Formula; Symmetry; System; Theory; Median mean free path (MFP) of heat-conducting phonons [nm]; Median phonon group velocity (heat-carrying modes) [km s⁻¹]; Median phonon scattering time for heat-carrying modes [ps]
B2O6ScY; R-3; at 600 K; r2SCAN; 14; 3.8; 3.3
O6SnSrTe; P312; at 600 K; r2SCAN; 17; 2.7; 6.4